Computed values

Formula & Space group & Functional & Result \\
\hline
rhombohedral CuAlO2(01-12)/orthorhombic PbZrO3(001) interface & - & r2SCAN+rVV10 with HSE06 band edges & valence band discontinuity ΔEv (positive if higher in CuAlO2) 1.47 eV; conduction band discontinuity ΔEc (positive if higher in CuAlO2) 1.44 eV \\
cubic ZnAl2O4(111)/α-BiNbO4(010) & - & r2SCAN+rVV10 & closest atomic contact across the interface 1.69 Å \\
Ti4Ir5Ga & P4/mmm, No. 123 & r²SCAN & real part of the dielectric function at 633 nm 16; imaginary part of the dielectric function at 633 nm 25 \\
Hf3O4 & P-1, No. 2 & r²SCAN & mean atomic volume 13.2 Å³/atom \\
ZrMn3Pd12 & P4/mmm & GGA-PBEsol & mean atomic volume 14.7 Å³/atom \\
LiSrLa7Co2O16 & P1, No. 1 & r2SCAN+U & number of electrons in occupied 5d states per La atom 1.2; occupied La 5d band center relative to the valence band maximum -2.36 eV; number of electrons in occupied 4f states per La atom 0.2; occupied La 4f band center relative to the valence band maximum -1.53 eV; number of electrons in occupied 3d states per Co atom 6.9; occupied Co 3d band center relative to the valence band maximum -3.52 eV \\
Hf2TiS3Se3 & R3, No. 146 & rVV10 & formation energy -1.40 eV atom⁻¹ \\
La3Ni2Rh2Ge4 & Immm, No. 71 & r²SCAN & PDOS(EF) of lanthanum 5d orbitals per eV per atom of La 0.55; PDOS(EF) of lanthanum 4f orbitals per eV per atom of La 0.090; PDOS(EF) of nickel 3d orbitals per eV per atom of Ni 0.70; PDOS(EF) of rhodium 4d orbitals per eV per atom of Rh 0.53; PDOS(EF) of germanium 4s orbitals per eV per atom of Ge 0.030; PDOS(EF) of germanium 4p orbitals per eV per atom of Ge 0.51 \\
VFe2Ni5 & Fmm2, No. 42 & r2SCAN + SOC & spin magnetisation 0.88 T \\
Sr2CoSbO6 & P21/c, No. 14 & r2SCAN+U & principal component of the electric field gradient at the strontium site -2.75 ×10²¹ V/m²; strontium electric field gradient (EFG) asymmetry parameter 0.93; absolute value of eQV_zz/h at the strontium nucleus 20.3 MHz; maximum strontium nuclear quadrupole resonance (NQR) frequency 3.13 MHz; principal component of the electric field gradient at the cobalt site 13.8 ×10²¹ V/m²; cobalt electric field gradient (EFG) asymmetry parameter 0.02 \\
Mg2Pd6BP & P-1, No. 2 & r²SCAN & principal component of the electric field gradient at the magnesium site -1.21 ×10²¹ V/m²; magnesium electric field gradient (EFG) asymmetry parameter 0.31; absolute value of eQV_zz/h at the magnesium nucleus 5.81 MHz; maximum magnesium nuclear quadrupole resonance (NQR) frequency 1.71 MHz; principal component of the electric field gradient at the boron site 0.33 ×10²¹ V/m²; boron electric field gradient (EFG) asymmetry parameter 0.31 \\
W3TaNb2Pt6 & C2/m, No. 12 & PET-OMat-S (machine-learned potential) & formation energy -0.42 eV atom⁻¹ \\